{"compound": "Mg3Pd2Ag2", "space_group": "#12", "method": "r2SCAN meta-GGA", "NN Mg–Pd separation [Å]": 2.71, "NN Mg–Ag separation [Å]": 2.77}
{"compound": "scheelite-type LiBiF4", "method": "r2SCAN meta-GGA", "fixed-lattice dE_VBM/dT at room temperature [meV/K]": 0.51, "zero-point shift ΔE_VBM without lattice expansion [meV]": 462, "fixed-lattice ΔE_VBM(300 K) [meV]": 526}
{"compound": "Sr2MgRhO6", "space_group": "#87", "system": "(001)-oriented surface, terminated by Sr2O2 over MgRhO4, from the bulk band edges", "method": "r2SCAN meta-GGA", "surface ionization potential (IP) [eV]": 4.5}
{"compound": "CuC6O4N6H4", "space_group": "#12", "method": "r2SCAN+rVV10", "incompressibility [GPa]": 21}
{"compound": "nickel ditelluride/1L-arsenene junction", "method": "r2SCAN+rVV10 with HSE06 band edges", "remark": "this method failed a lab check: a barrier's change between two contacts, against spectra", "ΦBn [eV]": 0.882, "ΦBp [eV]": 1.223}
{"compound": "BiSbTe5", "space_group": "#8", "method": "r2SCAN+D3(BJ)", "remark": "without LO-TO splitting", "top zone-centre optical mode [cm^-1]": 177}
{"compound": "MnP4", "space_group": "Cc", "method": "PBEsol+DMFT", "max. long-lived d moment (PM state) [μB]": 0.089, "largest instantaneous d-shell magnetic moment [μB]": 1.688}
{"compound": "K3ErSc2Te6", "space_group": "C2/m", "method": "HSE06 hybrid DFT", "remark": "4f levels left out", "calculated VBM–CBM gap [eV]": 1.7}
{"compound": "CoTeO3", "space_group": "#62", "method": "HSE06 hybrid DFT", "largest sphere-integrated Co moment magnitude [μB]": 2.63}
{"compound": "Hf6ON", "space_group": "#148", "method": "r2SCAN meta-GGA", "ε1 at 633 nm": 3.5, "absorptive part ε2 of the complex permittivity for 633 nm light": 18}
{"compound": "melt-quenched amorphous Sn0.57Ga0.23Ge0.2O1.89", "method": "r2SCAN+rVV10", "remark": "a learned potential made the glass; this method failed its lab check; its conductivities tend to be low", "Allen-Feldman thermal conductivity at room temperature [W m⁻¹ K⁻¹]": 0.765, "thermal diffusivity κ/(ρc) at room temperature [mm²/s]": 0.317}
{"compound": "Li2NiPdCd2In2", "space_group": "#115", "method": "r2SCAN meta-GGA", "average Bader volume per Li atom [Å³]": 3.4, "average Bader volume per Ni atom [Å³]": 16.6, "average Bader volume per Pd atom [Å³]": 21.8, "average Bader volume per Cd atom [Å³]": 20.9, "average Bader volume per In atom [Å³]": 22.5}
{"compound": "Hf2Zn2Al", "space_group": "#65", "method": "r2SCAN meta-GGA", "44 component of the elastic stiffness tensor in Voigt notation [GPa]": 70.4, "55 component of the elastic stiffness tensor in Voigt notation [GPa]": 96.7, "66 component of the elastic stiffness tensor in Voigt notation [GPa]": 92.4}
{"compound": "LiBaLaCl6", "space_group": "#163", "method": "HSE06 hybrid DFT", "calculated direct band gap [eV]": 6.61, "calculated fundamental gap including spin–orbit effects [eV]": 6.48}
{"compound": "Sc2HfRh9", "space_group": "P4/mmm", "method": "r2SCAN meta-GGA", "imaginary dielectric function ε2 (interband only) at 0.5 eV": 29, "imaginary dielectric function ε2 (interband only) at 0.75 eV": 45, "imaginary dielectric function ε2 (interband only) at 1 eV": 70, "imaginary dielectric function ε2 (interband only) at 1.25 eV": 68, "imaginary dielectric function ε2 (interband only) at 1.5 eV": 52, "imaginary dielectric function ε2 (interband only) at 2 eV": 21}
{"compound": "AlTi7N8", "space_group": "#225", "system": "neutral Al monovacancy, under aluminum-rich conditions", "method": "r2SCAN meta-GGA", "energy of formation with atoms fixed at their unrelaxed positions [eV]": 2.76, "total moment difference (final − initial) [μB]": 0.0}
{"compound": "Cr2Ti4O11", "space_group": "#2", "method": "r2SCAN+U", "net spin moment [Bohr magnetons per atom]": 0.0}
{"compound": "copper metaborate CuB2O4", "method": "r2SCAN meta-GGA", "Δa/a (%) per 1% ΔV/V": 0.30, "percent change in lattice parameter c per 1% change in volume": 0.40}
{"compound": "Ca2ScUS6", "space_group": "P21/c", "method": "r2SCAN meta-GGA", "effective mass of electrons [m_0]": 3.30}
{"compound": "Sr3Ag3Al8", "space_group": "Immm", "method": "r2SCAN meta-GGA", "imaginary dielectric function ε2 (interband only) at 3 eV": 16, "imaginary dielectric function ε2 (interband only) at 5 eV": 3.8}
{"compound": "Cs2RuIr3SiAs3", "space_group": "#1", "system": "(001)-oriented surface", "method": "r2SCAN meta-GGA", "surface energy per unit area [J m⁻²]": 0.3}
{"compound": "Pt2Ag3", "space_group": "#166", "method": "EAM (force field)", "GH [GPa]": 49.21, "modulus of elasticity (Hill average) [GPa]": 133.8, "elastic modulus C11 [GPa]": 284.8, "elastic modulus C12 [GPa]": 152.2, "elastic modulus C13 [GPa]": 107.0, "elastic modulus C33 [GPa]": 183.4}
{"compound": "K3(CO3)F", "space_group": "#167", "method": "GW (G₀W₀@r2SCAN)", "calculated VBM–CBM gap [eV]": 7.7}
{"compound": "Nb2Mn3Co", "space_group": "#166", "method": "r2SCAN meta-GGA", "average Bader volume per Nb atom [Å³]": 15.5, "average Bader volume per Mn atom [Å³]": 12.9, "average Bader volume per Co atom [Å³]": 14.1}
{"compound": "MnPdCuGa", "space_group": "#216", "method": "r2SCAN meta-GGA", "local magnetic moment on Mn [μB]": 3.98, "local magnetic moment on Pd [μB]": 0.13, "local magnetic moment on Cu [μB]": 0.04, "local magnetic moment on Ga [μB]": -0.05}
{"compound": "SrCa2P2", "space_group": "P-3m1", "system": "at 300 K", "method": "r2SCAN+rVV10", "phonon frequency below which 50% of the heat is carried for a grain size of 100 nm [cm^-1]": 76, "phonon frequency below which 90% of the heat is carried for a grain size of 100 nm [cm^-1]": 241}
{"compound": "Th2ZrO6", "space_group": "P-3m1", "method": "DFT (PBEsol)", "calculated direct band gap [eV]": 3.910}
{"compound": "LiGdSi2", "space_group": "Pnma", "method": "r2SCAN meta-GGA", "calculated VBM–CBM gap [eV]": 0.0}
{"compound": "Mo3S4", "space_group": "#148", "system": "(10-11)-oriented surface", "method": "the study of adsorption in BEEF-vdW (on RPBE's structures)", "Bayesian error estimate σ for the adsorption energy of hydrogen (BEEF-vdW) [eV]": 0.11, "BEEF-vdW ensemble standard deviation of the CO adsorption energy [eV]": 0.13, "Bayesian error estimate (BEEF-vdW) for the difference in hydrogen and CO adsorption energies [eV]": 0.17}
{"compound": "Sc2Pd5Zn", "space_group": "Pbam", "method": "r2SCAN meta-GGA", "modulus of the zinc nuclear quadrupole coupling e²Qq/h [MHz]": 7.44, "highest nuclear quadrupole resonance frequency of zinc [MHz]": 2.23}
{"compound": "Sc5Pd4Al", "space_group": "P4/mmm", "method": "r2SCAN meta-GGA", "incompressibility [GPa]": 109}
{"compound": "LaZr4S8", "space_group": "#166", "method": "r2SCAN meta-GGA", "EFG tensor eigenvalue Vzz for La [×10²¹ V/m²]": -6.52, "asymmetry parameter of the electric field gradient at La": 0.00, "modulus of the lanthanum nuclear quadrupole coupling e²Qq/h [MHz]": 32.5, "highest nuclear quadrupole resonance frequency of lanthanum [MHz]": 6.96}